r2SCAN predicts that Ti4Sr3BaO12 (Cm, no. 8) has a unit cell volume of 488.8 Å³ and a number of formula units Z of 2.